Computed values

orthorhombic Fe4Te3Se [#35] by r²SCAN+rVV10 → hole mass (along b) 0.73 m_e, hole mass (along a) 1.1 m_e, hole mass (along c) 18 m_e
amorphous 64HfO2-22SiO2-14ZrO2 (mol%) by r²SCAN+rVV10 (remark: a learned potential made the glass) → Cahill-Pohl minimum thermal conductivity at 300 K 0.91 W/(m K), Cahill-Pohl minimum thermal conductivity at high temperature 1.0 W/(m K), longitudinal speed of sound 4.85 km/s, transverse speed of sound 2.49 km/s
tetragonal Ba2ZnN2 [#139] by strained cells' levels (r²SCAN, without spin-orbit coupling) → electrons' deformation potential 3.8 eV
monoclinic RbLiZnCl4 [#11] by r²SCAN+rVV10 → field gradient Vzz (Rb) -1.59 ×10²¹ V/m², field gradient's asymmetry (Rb) 0.62, quadrupole coupling size (Rb) 5.14 MHz, highest NQR line (Rb) 2.73 MHz, field gradient Vzz (Li) 0.02 ×10²¹ V/m², field gradient's asymmetry (Li) 0.98